Computed values

We ran r²SCAN+rVV10 on tetragonal LaCu₂Sb₂O₄Te₂ (I4/mmm) and found that its resistivity–mean free path product along the worst axis is 344 ×10⁻¹⁶ Ω m². When tetragonal LaY₉In₂ (P4/mmm) is calculated with DFT-r2SCAN, the resistivity–mean free path product along the worst axis is 49.9 ×10⁻¹⁶ Ω m².